{"formula": "K2CdSnO4", "sg": "I-4", "xc": "r2SCAN+D3(BJ)-ATM", "unit cell volume [Å³]": 283.2, "number of formula units Z": 2, "volume per atom [Å³]": 17.70}
{"formula": "ZnBeS2", "sg": "R3m", "xc": "r2SCAN+rVV10", "unit cell volume (hexagonal axes) [Å³]": 405.1, "number of atoms in the cell": 24}
{"formula": "Mn2IrZn2PtAl2", "sg": "P-4m2", "xc": "PBEsol", "unit cell volume [Å³]": 109.5, "number of formula units Z": 1}
{"formula": "Fr2LiGdI6", "sg": "Fm-3m", "xc": "r2SCAN+rVV10", "unit cell volume (Z = 4) [Å³]": 1702, "volume per atom [Å³]": 42.55}
{"formula": "V2S3Se", "sg": "Pm", "xc": "rVV10", "unit cell volume [Å³]": 110.9, "number of formula units Z": 1}
{"formula": "Ta4Ni3", "sg": "P6/mmm", "xc": "BEEF-vdW", "unit cell volume [Å³]": 104.9, "number of atoms in the cell": 7, "volume per atom [Å³]": 14.99}
{"formula": "BeMn3S4", "sg": "Cm", "xc": "r²SCAN", "unit cell volume [Å³]": 311.6, "number of formula units Z": 2}
{"formula": "PtPdLiGa", "sg": "P4mm", "xc": "optB86b-vdW", "unit cell volume (Z = 1) [Å³]": 55.10}
{"formula": "LiBa4OsO4(BO3)2", "sg": "I-42m", "xc": "r²SCAN", "unit cell volume [Å³]": 505.8, "number of atoms in the cell": 36}
{"formula": "FrCrVF6", "sg": "Imma", "xc": "r2SCAN+U", "unit cell volume [Å³]": 576.4, "number of atoms in the cell": 36}
{"formula": "W4C3O2", "sg": "R-3m", "xc": "r²SCAN", "unit cell volume (hexagonal axes, Z = 6) [Å³]": 591.8}
{"formula": "AuCu4In2Sn", "sg": "Pmm2", "xc": "PET-OMAD-S (machine-learned potential)", "unit cell volume (Z = 1) [Å³]": 141.3}
{"formula": "SrRhCuSb2", "sg": "P4/nmm", "xc": "r²SCAN", "unit cell volume (10 atoms) [Å³]": 223.2}
{"formula": "orthorhombic Ba2SiO4", "sg": "Pnma", "xc": "r²SCAN", "unit cell volume (Z = 4) [Å³]": 447.6}
{"formula": "CsScReIr4Ge2", "sg": "P4/mmm", "xc": "r²SCAN", "unit cell volume [Å³]": 186.4, "number of formula units Z": 1}
{"formula": "Al2BAs3", "sg": "I-4m2", "xc": "r²SCAN", "unit cell volume (12 atoms) [Å³]": 236.5, "volume per atom [Å³]": 19.71}
{"formula": "delta-AuSn", "sg": "P63/mmc", "xc": "PBEsol", "unit cell volume (4 atoms) [Å³]": 90.06, "volume per atom [Å³]": 22.52}
{"formula": "Ir2SiO7", "sg": "P222_1", "xc": "r2SCAN+rVV10", "unit cell volume (80 atoms) [Å³]": 896.0}
{"formula": "MgMnO2(OH)2", "sg": "C2/m", "xc": "PBE", "unit cell volume [Å³]": 143.5, "number of atoms in the cell": 16}
{"formula": "inverse spinel NiMn2O4", "sg": "Imma", "xc": "PBE+U", "unit cell volume (Z = 4) [Å³]": 311.1}
{"formula": "Cu", "xc": "PW91", "unit cell volume (4 atoms) [Å³]": 47.15}
{"formula": "La7SiBi2N2", "sg": "I4/mmm", "xc": "r2SCAN+rVV10", "unit cell volume [Å³]": 664.8, "number of atoms in the cell": 24, "volume per atom [Å³]": 27.70}
{"formula": "SbAl3As4", "sg": "P3m1", "xc": "rev-vdW-DF2", "unit cell volume [Å³]": 206.0, "number of atoms in the cell": 8}
{"formula": "Sr6Co5O15", "sg": "C2", "xc": "r2SCAN+U", "unit cell volume [Å³]": 653.1, "number of formula units Z": 2, "volume per atom [Å³]": 12.56}